{"compound": "Na2Cd3O4", "space_group": "C2/m", "method": "DFT-r2SCAN", "cell volume [Å³]": 260.5, "number of atoms in the cell": 18}
{"compound": "SrCaO2", "space_group": "R-3m", "method": "DFT-r2SCAN", "cell volume (hexagonal axes) [Å³]": 185.2, "number of formula units Z": 3, "volume per atom [Å³]": 15.43}